Simulation summary

## tetragonal BaMgZn₃ (space group P4₂/mmc)
r2SCAN results
mean Bader basin volume (Ba): 28.5 Å³
mean Bader basin volume (Mg): 10.1 Å³
mean Bader basin volume (Zn): 26.7 Å³

## cubic Sr₃Rh₄Pb₁₃ (space group Pm3̄n)
r2SCAN results
mean Bader basin volume (Sr): 19.9 Å³
mean Bader basin volume (Rh): 22.1 Å³
mean Bader basin volume (Pb): 29.3 Å³

## Ba2Pd5Si4 (space group Fmmm)
r2SCAN results
mean Bader basin volume (Ba): 26.1 Å³
mean Bader basin volume (Pd): 21.3 Å³
mean Bader basin volume (Si): 16.2 Å³

## orthorhombic VOF₃ (space group Pca2₁)
r²SCAN+rVV10 results
mean Bader basin volume (V): 6.7 Å³
mean Bader basin volume (O): 16.7 Å³
mean Bader basin volume (F): 14.4 Å³

## triclinic C₆H₁₄N₄O₆Zn (space group P1̄)
r²SCAN+rVV10 results
mean Bader basin volume (Zn): 10.2 Å³
mean Bader basin volume (C): 6.4 Å³
mean Bader basin volume (O): 15.9 Å³
mean Bader basin volume (N): 16.2 Å³
mean Bader basin volume (H): 4.5 Å³

## tetragonal NbNiRhCu (space group I4̄m2)
r2SCAN results
mean Bader basin volume (Nb): 12.6 Å³
mean Bader basin volume (Ni): 12.3 Å³
mean Bader basin volume (Rh): 16.5 Å³
mean Bader basin volume (Cu): 11.8 Å³

## orthorhombic Y₂FeNiSi₄ (space group Amm2)
r2SCAN results
mean Bader basin volume (Y): 14.8 Å³
mean Bader basin volume (Fe): 14.7 Å³
mean Bader basin volume (Ni): 15.1 Å³
mean Bader basin volume (Si): 18.0 Å³

## orthorhombic Ba₅H(BO₃)₃ (space group C222₁)
r2SCAN results
mean Bader basin volume (Ba): 25.0 Å³
mean Bader basin volume (H): 17.8 Å³
mean Bader basin volume (B): 1.8 Å³
mean Bader basin volume (O): 16.6 Å³

## orthorhombic Rb₃PrO₃ (space group Imma)
r2SCAN results
mean Bader basin volume (Rb): 28.1 Å³
mean Bader basin volume (Pr): 21.1 Å³
mean Bader basin volume (O): 19.4 Å³

## orthorhombic Hf₂ZrCo₄Si₄ (space group Immm)
r2SCAN results
mean Bader basin volume (Hf): 12.5 Å³
mean Bader basin volume (Zr): 13.8 Å³
mean Bader basin volume (Co): 12.9 Å³
mean Bader basin volume (Si): 15.4 Å³

## orthorhombic Mg₂BiH (space group Pnma)
r2SCAN results
mean Bader basin volume (Mg): 7.1 Å³
mean Bader basin volume (Bi): 53.2 Å³
mean Bader basin volume (H): 12.9 Å³

## C11H13CuNO6 (space group P21)
r²SCAN+rVV10 results
mean Bader basin volume (N): 9.5 Å³
mean Bader basin volume (H): 5.3 Å³
mean Bader basin volume (Cu): 9.7 Å³
mean Bader basin volume (C): 8.9 Å³
mean Bader basin volume (O): 16.4 Å³